{"compound": "melt-quenched amorphous Ge–As–Te–Se (28 at.% Ge, 29 at.% As, 23 at.% Te and 20 at.% Se)", "method": "r²SCAN+rVV10", "remark": "a learned potential made the glass", "density [g/cc]": 4.91}
{"compound": "Li7Mn20O40", "space_group": "Cm", "method": "r²SCAN+U", "density [g/cc]": 4.23, "energy relative to the most stable decomposition products [meV per atom]": 29}
{"compound": "ScNaTe2", "space_group": "R3m", "method": "HSE06", "density [g/cc]": 4.179, "average nearest-neighbor distance ⟨dNN⟩ [Å]": 2.953, "lattice parameter a [Å]": 4.245, "c-axis length [Å]": 24.69, "average of the 5 shortest interatomic distances from the Na site [Å]": 3.210}
{"compound": "CaSnWO6", "space_group": "P312", "method": "r2SCAN", "density [g/cc]": 6.06, "energy relative to the most stable decomposition products [meV per atom]": 136, "E_coh per atom [eV atom⁻¹]": 5.78}
{"compound": "Rb2P3N3", "space_group": "Fmmm", "method": "r2SCAN", "density [g/cc]": 2.496, "average nearest-neighbor distance ⟨dNN⟩ [Å]": 1.985, "lattice parameter a [Å]": 7.723, "cell parameter along the b axis [Å]": 9.538, "c-axis length [Å]": 11.05, "mean N NN distance [Å]": 1.534}
{"compound": "Pt4S", "space_group": "P-421c", "method": "r2SCAN", "density [g/cc]": 17.63, "average nearest-neighbor distance ⟨dNN⟩ [Å]": 2.335, "lattice parameter a [Å]": 5.196, "c-axis length [Å]": 5.669, "average of the 8 shortest interatomic distances from the S site [Å]": 2.467}
{"compound": "ordered In0.5Ga1.5O3", "space_group": "Cm", "method": "r2SCAN", "density [g/cc]": 6.10, "energy relative to the most stable decomposition products [meV per atom]": 23, "E_coh per atom [eV atom⁻¹]": 4.77}
{"compound": "Ta3InC2S2", "space_group": "P6_3/mmc", "method": "r2SCAN", "density [g/cc]": 9.92, "E_coh per atom [eV atom⁻¹]": 6.76, "D(EF) [per eV per atom]": 0.277}
{"compound": "Hf4Pb2C3", "space_group": "P-3m1", "method": "r2SCAN", "density [g/cc]": 12.14, "energy relative to the most stable decomposition products [meV per atom]": 53, "E_coh per atom [eV atom⁻¹]": 6.76, "D(EF) [per eV per atom]": 0.49}
{"compound": "Cr3BP", "space_group": "Cmcm", "method": "PBEsol", "density [g/cc]": 6.290, "average nearest-neighbor distance ⟨dNN⟩ [Å]": 2.053, "lattice parameter a [Å]": 3.060, "cell parameter along the b axis [Å]": 9.291, "c-axis length [Å]": 7.346, "average of the 6 shortest interatomic distances from the B site [Å]": 2.019}
{"compound": "Mn2FeTaO6", "space_group": "R3", "method": "r²SCAN+U", "density [g/cc]": 6.49, "energy relative to the most stable decomposition products [meV per atom]": 7}
{"compound": "KAgV2F12", "space_group": "R-3", "method": "r2SCAN", "density [g/cc]": 3.72, "energy relative to the most stable decomposition products [meV per atom]": 14, "E_coh per atom [eV atom⁻¹]": 4.27}